DFT results

Compound & Space group & Functional & Result \\
\hline
AlLiO$_{2}$ & Cmmm, No. 65 & SevenNet-l3i5 (machine-learned potential) & cell volume V (16 atoms) 172.5 Å³ \\
Br$_{3}$Sb & R$\bar{3}$, No. 148 & PBE+D3(BJ) & cell volume V (hexagonal axes) 808.4 Å³; number of formula units Z 6; volume per atom 33.69 Å³ \\
CsRb3Na2Li2Te4 & Fmm2 & r2SCAN & cell volume V (48 atoms) 1732 Å³ \\
Al$_{4}$AuNiSr$_{2}$ & Amm2, No. 38 & r2SCAN & cell volume V 353.2 Å³; number of atoms in the cell 16 \\
CGaTa$_{2}$ & R3m, No. 160 & r2SCAN & cell volume V (hexagonal axes, Z = 3) 169.6 Å³ \\
Mg2FeGa3 & Cmcm & r2SCAN & cell volume V (Z = 4) 390.1 Å³ \\
L12 AuCu$_{3}$ & Pm$\bar{3}$m, No. 221 & PBE & cell volume V (4 atoms) 54.00 Å³ \\
Ge$_{4}$Mo$_{2}$Si$_{2}$W & C2/m, No. 12 & PBEsol & cell volume V 258.3 Å³; number of atoms in the cell 18 \\
CaPt$_{3}$Si & I4mm, No. 107 & HSE06 & cell volume V 177.6 Å³; number of atoms in the cell 10 \\
N$_{3}$YZr$_{2}$ & P$\bar{3}$m1, No. 164 & r2SCAN & cell volume V 76.62 Å³; number of atoms in the cell 6; volume per atom 12.77 Å³ \\
FeO$_{6}$V$_{2}$ & P$\bar{1}$, No. 2 & r2SCAN+U & cell volume V 303.8 Å³; number of atoms in the cell 27; volume per atom 11.25 Å³ \\
Gd$_{3}$InO$_{6}$ & R$\bar{3}$, No. 148 & r2SCAN & cell volume V (hexagonal axes) 903.6 Å³; number of atoms in the cell 60 \\
F$_{14}$Li$_{2}$OTi$_{2}$W & Cc, No. 9 & r2SCAN+rVV10 & cell volume V (Z = 4) 956.8 Å³; volume per atom 11.96 Å³ \\
AlPuO$_{2}$(OH)$_{4}$·2H$_{2}$O & C2, No. 5 & r2SCAN+rVV10 & cell volume V (36 atoms) 279.4 Å³; volume per atom 7.760 Å³ \\
BaO$_{5}$PdY$_{2}$ & P4/mbm, No. 127 & PBE & cell volume V 254.3 Å³; number of atoms in the cell 18 \\
EuIn$_{7}$Sr$_{2}$ & Cmcm, No. 63 & PBE+U & cell volume V 1206 Å³; number of atoms in the cell 40 \\